DFT results

Calculations on Cs2Sr2BiP (space group P4mm) with r2SCAN+rVV10 shifted to the HSE06 gap yield a calculated absorption onset energy minus bandgap of 0.36 eV, a threshold energy for direct absorption of 10 per micrometer of 2.36 eV, a linear absorption coefficient (direct transitions, 589 nm) of 2.8 per μm and an ideal solar cell efficiency for a 0.5 μm thick absorber with direct absorption only of 22.7 %.
Calculations on the bismuth tantalum oxide BiTa3O9 (space group P2_1/m) with DFT (r2SCAN) yield a modulus of hydrostatic compression of 117 GPa.
With r2SCAN+U, we obtain for Rb3CoO3 (space group P63/m) a volume per atom of 23.0 Å3/atom.
With DFT (r2SCAN), we obtain for VSn2 on SiGe(110) an interfacial energy per unit area (γ_int) of 0.92 J/m².
Calculations on SiN2 (space group Pa-3) (at 600 K) with DFT (r2SCAN) yield a lattice thermal conductivity (kL) of 89 W/(m·K), a kL (no isotope scattering) of 92 W/(m·K), a κL at 100 nm grain size of 54 W/(m·K), a lattice heat diffusivity of 19 mm²/s, a volumetric heat capacity at constant volume of 4.56 MJ/(m³ K) and a heat-capacity-weighted anharmonic phonon linewidth as a percentage of frequency of 0.51.
Calculations on intermetallic SrRh4Sn2 (space group P4_2/mnm) with DFT (r2SCAN) yield a ΔEf of -0.46 eV atom⁻¹.
With DFT (r2SCAN), we obtain for the lead cadmium tin selenide Pb2CdSnSe4 (space group R3m) a lowest zone-centre optic mode frequency (negative when imaginary) of 34.74 cm-1.
Calculations on intermetallic SrIr (space group P6_3/mmc) with DFT (r2SCAN) yield a lightness (L*) of 70, a color coordinate a* of -1, a CIELAB b* of -2 and a CIELAB chroma of 2.
Calculations on Mg2CrTa2O8 (space group P-1) with r2SCAN+U yield a D_calc of 6.62 g/cm³ and an E_hull (compound itself excluded from the hull) of 63 meV atom⁻¹.
Calculations on defect chalcopyrite HgGa2Te4 (space group I-4) with HSE06 with spin–orbit coupling yield a Seebeck coefficient Sa of the undoped material at 600 K of -510 uV/K, a Seebeck coefficient Sa of the undoped material at 900 K of -398 uV/K, an intrinsic Seebeck coefficient along the c axis at 600 K of -517 uV/K and an intrinsic Seebeck coefficient along the c axis at 900 K of -330 uV/K.
Calculations on C26H24Cl2CoN8O10S2 (space group P-1) with r2SCAN+rVV10 yield a ΔEf of -0.08 eV atom⁻¹.
Calculations on the cesium silver bismuth oxide CsAgBi2O4 (space group C2/m) with r2SCAN+rVV10 shifted to the HSE06 gap yield a principal index of refraction at λ = 589 nm with vibration direction 36° from c of 2.11, a n (λ = 589 nm, E at 47° to a) of 2.20 and a refractive index at 589 nm for light polarized along b of 2.33.
With DFT (r2SCAN), we obtain for a randomly mixed alloy of YxNi1−xN (x = 0.933) (space group Fm-3m) an average first-neighbour Y–N interatomic distance of 2.43 angstrom and an average first-neighbour Ni–N interatomic distance of 2.43 angstrom.
With DFT (PBEsol), we obtain for the scandium zirconium titanium arsenide ScZrTi2As2 (space group I4mm) a lowest zone-centre optic mode frequency (negative when imaginary) of 131.0 cm-1.
With DFT (r2SCAN), we obtain for MnPd6Au2 (space group C2/m) a net magnetization of 0.61 μB per atom.
Calculations on intermetallic Hf3FeCo2 (space group P-3m1) (+4.5% shear, axes [11-20] and [1-100]) with DFT (PBEsol) yield a D(E) averaged from about 0.4 eV below to about 0.4 eV above EF of 0.789 states/eV per atom, a spin polarization near EF of 8.91 %, a maximum local spin moment of 0.806 μ_B, an E_strained − E_unstrained of 6.424 meV atom⁻¹ and a shearing stress (τ) of 2.998 GPa.
Calculations on intermetallic Sr3Cu4Ag2 (space group C2/m) with DFT (r2SCAN) yield an ε1 at 633 nm of -6.3 and an imaginary dielectric function ε2(633 nm) of 12.
With DFT (r2SCAN), we obtain for Cs2TlF5 (space group C2/m) a volume per atom of 20.9 Å3/atom.
Calculations on W2SSe2Te (space group P3m1) (+1.6% biaxial strain in the (0001) plane, other dimensions held) with SevenNet-0+D3(BJ) (machine-learned potential) yield an E_strained − E_unstrained of 6.947 meV atom⁻¹ and an average in-plane normal stress (+ tensile, − compressive) of 3.268 GPa.
Calculations on the v_F defect in strontium zirconium fluoride SrZrF6 (space group Cmme) (Wyck. 16o, x/a = 0.19, y/b = 0.13, z/c = 0.74) with r2SCAN with HSE06 band edges yield a photoluminescence linewidth at 300 K for recombination of a valence-band hole with the defect in charge state 0 of 0.79 eV.
Calculations on the C49 ZrSi2(010)/L12 ScRh3(100) interface with r2SCAN+rVV10 yield a d_min (film–substrate) of 2.27 angstrom.
Calculations on intermetallic WCoIr2 (space group Cmcm) with DFT (r2SCAN) yield a G-modulus of 158 GPa, an elastic modulus (E) of 406 GPa, a Poisson's coefficient ν of 0.29, a D_calc of 19 g/cm³, a modulus of hydrostatic compression of 318 GPa and an AU of 0.22.
Calculations on LiO2Sb (space group P2_1/c) with r2SCAN+rVV10 yield an E_exf of 17.4 meV Å⁻², an energy of exfoliation of 29 meV atom⁻¹ and a single-layer ionisation potential of 5.72 eV.
Calculations on AsBiFeO5 (space group P-1) with r2SCAN+U yield a C44 of 39.9 GPa, a C55 of 33.5 GPa, a C66 of 35.6 GPa, a C14 of 3.9 GPa, a C15 of 12.7 GPa and a C16 of -0.5 GPa.
With DFT (r2SCAN), we obtain for the thallium selenide Tl2Se3 (space group P6_1) a ΔEf of -0.22 eV atom⁻¹.
With r2SCAN+DMFT at 600 K with no U on the anions, paramagnetic, at long wavelengths, we obtain for YTiO3 (space group P21) (double counting: following, bands: r2scan, kelvin: 600, wavelength: 633) a long-wavelength refractive index from DMFT of 3.23.
Calculations on amorphous As0.39S0.35Ge0.26 with r2SCAN+rVV10 (remark: a learned potential made the glass) yield a harmonic vibrational heat capacity per unit mass at 500 K of 0.407 kJ/(kg K) and a harmonic vibrational heat capacity per unit mass at 600 K of 0.411 kJ/(kg K).
Calculations on AlBa2SbTe2 (space group Pnma) with r2SCAN+rVV10 yield a D_calc of 5.23 g/cm³, an E_hull (compound itself excluded from the hull) of 91 meV atom⁻¹ and an E_coh of 4.06 eV atom⁻¹.
With DFT (r2SCAN), we obtain for Ag8Ga (space group I4/mmm) a nearest-neighbour Ag–Ag distance of 2.85 angstrom and a shortest Ag–Ga bond length of 2.86 angstrom.
Calculations on intermetallic CaSmGa(11-24) surface (space group P6_3/mmc) with DFT (r2SCAN) (remark: on (11−24), next to Ca and Sm) yield an activation barrier Ea for NH3(ads) dissociation calculated with the r2SCAN functional of 0.52 eV.
Calculations on the cesium lead cadmium bromide Cs2PbCdBr6 (space group Fm-3m) with hybrid DFT (HSE06) yield a calculated minimum vertical gap between the valence and conduction bands of 3.49 eV, a calculated fundamental gap including spin–orbit effects of 2.40 eV and a calculated lowest direct energy gap with spin–orbit effects of 3.25 eV.
With r2SCAN+rVV10 with HSE06 band edges, we obtain for zinc-blende BN(110) covered by cubic Cu3VS4(100) a valence band offset ΔEv (positive if lower in the substrate) of 2.79 eV and a conduction band offset ΔEc (positive if lower in the substrate) of -1.00 eV.